Calculated properties

IrMoSi (space group Pnma), neutral vacant iridium site (Va(Ir)), calculated in a cell of 24 atoms; DFT-r2SCAN; mean outward displacement of first-shell atoms from the defect site: -0.170 Å; largest displacement of a host atom: 0.269 Å
CNTi3Zn (space group P-3m1), neutral vacant carbon site (Va(C)), calculated in a cell of 48 atoms; DFT-r2SCAN; mean outward displacement of first-shell atoms from the defect site: 0.060 Å; largest displacement of a host atom: 0.062 Å
ordered AlP0.5As0.5 (space group Pca21), neutral aluminum on the arsenic site (Al(As)), calculated in a cell of 32 atoms; DFT-r2SCAN; mean outward displacement of first-shell atoms from the defect site: -0.006 Å; largest displacement of a host atom: 0.322 Å
FeSiU (space group Pnma), neutral iron on the silicon site (Fe(Si)), calculated in a cell of 24 atoms; DFT-PBEsol; mean outward displacement of first-shell atoms from the defect site: 0.179 Å; largest displacement of a host atom: 0.503 Å
Cu7P (space group Fm-3m), neutral vacant phosphorus site (Va(P)), calculated in a cell of 32 atoms; DFT-r2SCAN; mean outward displacement of first-shell atoms from the defect site: -0.030 Å; largest displacement of a host atom: 0.030 Å
AgGa2Pd2Sc (space group P-3m1), neutral palladium on the silver site (Pd(Ag)), calculated in a cell of 36 atoms; DFT-r2SCAN; mean outward displacement of first-shell atoms from the defect site: -0.024 Å; largest displacement of a host atom: 0.119 Å
PbSe3 (space group Pnma), neutral vacant lead site (Va(Pb)), calculated in a cell of 32 atoms; DFT-r2SCAN; mean outward displacement of first-shell atoms from the defect site: -0.107 Å; largest displacement of a host atom: 0.366 Å
Co4FeNb (space group F-43m), neutral niobium on the iron site (Nb(Fe)), calculated in a cell of 24 atoms; DFT-PBEsol; mean outward displacement of first-shell atoms from the defect site: 0.031 Å; largest displacement of a host atom: 0.096 Å